Within HSE06, orthorhombic CuBSe2 (Pna21, #33) is found to have an optical dielectric constant of 7.64, a refractive index (RI) of 2.76, a refractive index anisotropy (Δn) of 0.084, a reflectance R (hν < E_g) of 0.220 and an α_e of 11.1 Å³ per formula unit.

tetragonal Mn2LaP2 (I4/mmm, #139) was studied in r²SCAN, where its Drude plasma energy ħΩ_p equals 2.14 eV, its root-mean-square Fermi velocity equals 2.71 ×10⁵ m/s, its ρ_0λ product equals 31.4 ×10⁻¹⁶ Ω m², its smallest principal plasma frequency equals 1.48 eV, its maximum plasma frequency equals 2.40 eV and its best-axis ρλ equals 26.5 ×10⁻¹⁶ Ω m².

hexagonal CoK3O3 (P63/m, #176) was studied in r²SCAN+U, where its electron effective mass along c equals 12 m₀.

Within r²SCAN+rVV10 with HSE06 band edges, a N-on-Se substitution (NSe) in monoclinic Sn2CdCaSe4 (P2/m, #10) (2m position, fractional coordinates 0.26, 0, 0.76, growth conditions minimizing the defect's E_f) is found to have a formation energy with the Fermi level at midgap of 2.46 eV.

Within revTPSS, trigonal ordered WReS2.5Te1.5 (P3m1, #156) (ε_biax = -1% in the (0001) plane) is found to have a density of states within about 0.4 eV of the Fermi energy of 0.333 states/eV per atom.

Interstitial H in 2H-WSe2 (P63/mmc) was studied in HSE06, where its ε(+1/0) − E_v equals 1.18 eV and its E_c − ε(+1/0) equals 0.27 eV.

triclinic ZnBiO3 (P-1, #2) was studied in r²SCAN + SOC, where its SOC-induced valence-band spin splitting equals 0.00 meV, its α (VB spin splitting) equals 0.00 eV Å, its conduction-electron spin splitting equals 0.00 meV and its spin-splitting coefficient α_CB equals 0.00 eV Å.

Within r²SCAN, tetragonal GaNi3La2Ge4 (P-4m2, #115) is found to have a maximum ρλ over the transport axes of 40.0 ×10⁻¹⁶ Ω m².

Within r²SCAN+rVV10, monoclinic SnAlBrCl4 (C2/m, #12) is found to have an average volume per atom of 32.5 Å3/atom.

tetragonal Zn3Cu2V (P4/mmm, #123) was studied in r²SCAN, where its logarithmic volume derivative of the magnetic moment equals 1.74 and its modulus of hydrostatic compression equals 128 GPa.

Within r²SCAN, tetragonal MnV2B2 (P4/mbm, #127) is found to have a compression modulus of 297 GPa.

Within r²SCAN, orthorhombic HgCu2GeSe2S2 (Fmm2, #42) is found to have a V_zz(Cu) of 1.97 ×10²¹ V/m², a (V_xx − V_yy)/V_zz at the Cu site of 0.22, a modulus of the copper nuclear quadrupole coupling e²Qq/h of 10.5 MHz, a position of the highest-frequency peak in the copper NQR spectrum of 5.28 MHz and a V_zz(Ge) of -0.91 ×10²¹ V/m².

Within r²SCAN + SOC, p-type carriers in orthorhombic TlPO4 (Cmcm, #63) is found to have a S (600 K, doping 1e+18 cm⁻³) of 720 μV K⁻¹, a S (600 K, doping 1e+19 cm⁻³) of 522 μV K⁻¹, a S (600 K, doping 1e+20 cm⁻³) of 328 μV K⁻¹ and a S (600 K, doping 1e+21 cm⁻³) of 158 μV K⁻¹.

Within HSE06, h-BN (P63/mmc, #194) (strained +1.5% in shear between [11-20] and [1-100]) is found to have a calculated energy gap of 5.45 eV. Measurements on unstrained BN (hexagonal, P63/mmc) find a band gap of 6.0 eV.

tetragonal YLaS2F2 (P4mm, #99) was studied in HSE06, where its optical dielectric constant equals 5.03, its refractive index (RI) equals 2.24, its refractive index anisotropy (Δn) equals 0.253, its reflectance R (hν < E_g) equals 0.147 and its α_e equals 14.5 Å³ per formula unit.

Ca2Rh3Ir2B4 (Fmmm) was studied in r²SCAN, where its Re(ε) at 633 nm equals -0.50 and its imaginary permittivity ε″ at 633 nm equals 16.

monoclinic Sc3NTe3 (P21/c, #14) was studied in r²SCAN shifted to the HSE06 gap, where its refractive index at 589 nm nearly normal to the bc plane equals 3.75, its refractive index n_b at 589 nm equals 3.84 and its principal refractive index at 589 nm (axis inclined 7° to c) equals 4.16.

Within r²SCAN, hexagonal AgGdO2 (P63/mmc, #194) is found to have a calculated energy gap of 2.90 eV.

Within r²SCAN, triclinic InTlAs2O7 (P-1, #2) is found to have a Tl 6s PDOS per atom integrated over occupied states of 1.9, a Tl 6s-band center vs. VBM (occupied states) of -1.95 eV, a Tl 6p PDOS per atom integrated over occupied states of 0.4, a Tl 6p-band center vs. VBM (occupied states) of -2.27 eV, an In 5s PDOS per atom integrated over occupied states of 0.5 and an In 5s-band center vs. VBM (occupied states) of -5.69 eV.

Within r²SCAN, gamma′-AlNi3 (Pm-3m, #221) (calculated at 600 K) is found to have a third-order anharmonic force in classically sampled thermal configurations as a percent of the harmonic force of 21, a percentage share of four-phonon interactions in the scattering of heat-conducting phonons of 14 and a percentage contribution of tunneling to thermal conductivity of 3.

hexagonal GaSr3N3 (P63/m, #176) was studied in an optimally tuned hybrid (PBE-based), where its tuned short-range Fock exchange fraction α equals 15.1 % and its spatial spread of the Wannier orbital on which the hybrid functional is tuned equals 2.19 Å².

monoclinic Au3Ag2MgLi (C2, #5) was studied in r²SCAN, where its Debye temperature from elastic constants equals 189.2 K.

Within HSE06, cubic AlCu2Ti (Fm-3m, #225) (ε_biax = +0.8% in the (001) plane) (remark: without LO-TO splitting) is found to have a highest Γ-point phonon frequency of 298 cm^-1.

Within r²SCAN, orthorhombic Ti2Mg2SrO7 (Imm2, #44) (remark: has imaginary modes) is found to have an optical dielectric constant of 4.57, a refractive index (RI) of 2.14, a refractive index anisotropy (Δn) of 0.141, a reflectance R (hν < E_g) of 0.132, an α_e of 17.3 Å³ per formula unit and an ω_LO,max of 854 cm^-1.